DFT results

At the r2SCAN level, Ru2ZrSb in I4/mmm shows a unit cell volume (Z = 2) of 134.6 Å³. According to MACE-MPA-0 (machine-learned potential), Pt3Pd4NiSi8 in Pm has a unit cell volume of 234.0 Å³ and a number of formula units Z of 1. According to r2SCAN+U, Ba2CuF6 in Cmce has a cell volume V (Z = 4) of 544.7 Å³. According to PBEsol, Li3Au5 in P3m1 has a conventional cell volume (Z = 1) of 131.6 Å³. According to optB88-vdW, Ir3S8 in R-3 has a conventional cell volume (hexagonal axes, 33 atoms) of 565.7 Å³. At the LDA level, α-MoSi2 in I4/mmm shows a unit-cell volume of 78.36 Å³ and a number of formula units Z of 2. According to r2SCAN+rVV10, AgAu2SI in P2_1 has a unit cell volume (Z = 2) of 254.5 Å³. According to r2SCAN+rVV10, C16H15F3N2S in P-1 has a cell volume V (74 atoms) of 711.1 Å³. At the HSE06 level, Cd4SnSe5 in Imm2 shows a volume of the conventional unit cell (20 atoms) of 613.7 Å³ and a volume per atom of 30.68 Å³. At the HSE06 level, TiMoCu4Ag2 in P-4m2 shows a cell volume V of 122.5 Å³ and a number of atoms in the cell of 8. At the AM05 level, InBr in Cmcm shows a unit cell volume of 252.7 Å³ and a number of atoms in the cell of 8. According to PBEsol, RbSbV2O6 in I-42m (remark: doubtful) has a unit-cell volume of 222.7 Å³, a number of atoms in the cell of 20 and a volume per atom of 11.13 Å³. According to r2SCAN, CaAl2Ge2O8 in P-3 has a unit-cell volume (Z = 1) of 177.7 Å³. According to PET-MAD-S 1.6 (machine-learned potential), Ga8N2AsP3Sb2 in C2 has a volume of the unit cell (32 atoms) of 624.2 Å³. At the PBEsol level, SrZn3 in R-3m shows a cell volume V (hexagonal axes, Z = 3) of 263.3 Å³. At the r2SCAN level, Hf5As4 in I4/m shows a cell volume V (Z = 2) of 403.2 Å³ and a volume per atom of 22.40 Å³. According to r2SCAN, SrBiO2(NO3) in Cmcm has a unit cell volume of 489.3 Å³, a number of formula units Z of 4 and a volume per atom of 15.29 Å³. At the r2SCAN+rVV10 level, Rb2Hg2PdCl8 in C2/m shows a conventional cell volume of 697.8 Å³ and a number of atoms in the cell of 26. According to SevenNet-0 (machine-learned potential), YScO3 in P63/mmc has a unit-cell volume (Z = 2) of 138.7 Å³ and a volume per atom of 13.87 Å³. At the HSE06 level, ScCu2Sn3 in P6/mmm shows a unit-cell volume of 132.0 Å³ and a number of formula units Z of 1. According to PBEsol, CoTi2O4 in Fd-3m (remark: doubtful) has a volume of the unit cell (Z = 8) of 585.7 Å³. At the MACE-MPA-0 (machine-learned potential) level, VCo3N in Pm-3m shows a unit cell volume of 51.27 Å³, a number of atoms in the cell of 5 and a volume per atom of 10.25 Å³. According to r2SCAN, MoReOsB6 in Ama2 has a unit cell volume of 329.0 Å³ and a number of formula units Z of 4. At the r2SCAN+D4 level, TiMoTe4 in C2/m shows a volume of the unit cell (Z = 4) of 652.6 Å³. At the PET-MAD-S 1.6 (machine-learned potential) level, WMo2N3 in Cmc2_1 shows a conventional cell volume of 239.6 Å³ and a number of atoms in the cell of 24. According to r2SCAN+rVV10, Rb7InGe8Te12 in R3 has a unit cell volume (hexagonal axes, 84 atoms) of 3015 Å³ and a volume per atom of 35.89 Å³. According to r2SCAN+rVV10, Hg2CdZnTe4 in I-4 has a unit-cell volume of 525.8 Å³ and a number of formula units Z of 2. At the r2SCAN+rVV10 level, ZnGa4P4S in Imm2 shows a cell volume (Z = 2) of 399.6 Å³. At the BEEF-vdW level, ZnGeO3 in P-1 shows a volume of the unit cell of 144.0 Å³ and a number of atoms in the cell of 10. According to PET-OMat-S (machine-learned potential), VCo4Ga3 in I4/mmm has a volume of the unit cell (16 atoms) of 191.8 Å³ and a volume per atom of 11.99 Å³. According to HSE06, BaSr4Mg in Amm2 has a volume of the unit cell (12 atoms) of 625.5 Å³. According to r2SCAN, AlV2O6(OH) in Cmmm has a unit cell volume (Z = 4) of 792.0 Å³.